First-principles data

## Zn2Sb (P6_3/mmc, #194)
DFT (LDA) results
lowest optical phonon at the zone centre (negative if imaginary): 35.98 cm⁻¹

## GeSiO4 (Cmmm), at 8 GPa
PET-OMAD-S (machine-learned potential) results
mean lattice thermal conductivity at 300 K: 61.26 W/(m K)
mean lattice thermal conductivity at 300 K with a single isotope of each element: 65.00 W/(m K)

## Li6WN4 (P42/nmc), holes
HSE06 + SOC results
Seebeck coefficient at 900 K (doping 1e+18 per cm³): 778 μV/K
Seebeck coefficient at 900 K (doping 1e+19 per cm³): 580 μV/K
Seebeck coefficient at 900 K (doping 1e+20 per cm³): 384 μV/K
Seebeck coefficient at 900 K (doping 1e+21 per cm³): 200 μV/K

## a-TiO2, Pt_i defect
DFT-HSE06 results
remark: this method missed its lab check; a learned potential made the glass; only 3 of 6 sites gave a value
standard deviation over sites of the vertical level above valence band (charge +1 to 0): 0.30 eV

## SrInAlGe2 (11-20) (P3m1, #156), film 6.5 angstroms in thickness
DFT (LDA) results
density of states within about 0.2 eV of the Fermi level: 0.298 states/eV per atom

## GeH2At2 (C2/m, #12)
r²SCAN+rVV10 results
energy above hull: 25 meV/atom
density: 5.59 g/cm³
formation energy with spin-orbit coupling: -0.025 eV/atom

## hexagonal Rb3Sb (P63/mmc)
r²SCAN+rVV10 results
electron mass (in the ab plane): 0.19 m_e
electron mass (along c): 0.14 m_e

## CaAgF4 (I4/mcm, #140)
DFT-HSE06 results
largest atomic moment: 0.63 μB
magnetisation: 0.00 T
lead of parallel spins over the best other order: -2 meV per magnetic atom

## BaMo6Te8 (R-3, #148)
r²SCAN+rVV10 results
mean Bader charge (Ba): 1.39 e
mean Bader charge (Mo): 0.59 e
mean Bader charge (Te): -0.61 e

## La3Y3Mg2InAl3 (Imm2, #44)
vdW-DF3-opt1 results
density of states within about 0.4 eV of the Fermi level: 0.699 states/eV per atom

## Mn8Co10NiPd (I4/mmm)
DFT-r2SCAN results
density of states within about 0.4 eV of the Fermi level: 0.848 states/eV per atom
spin polarisation near the Fermi level: 26.44 %
largest spin moment on one atom: 2.994 μB

## a-Si–Ca–O–N (29.7 at.% Si, 14 at.% Ca, 22.6 at.% O and 33.8 at.% N)
r²SCAN+rVV10 results
remark: a learned potential made the glass
density: 2.94 g/cm³